Computed values

At the r²SCAN level, Zr3BN in Cmcm shows a conventional cell volume of 300.6 Å³ and a number of atoms in the cell of 20.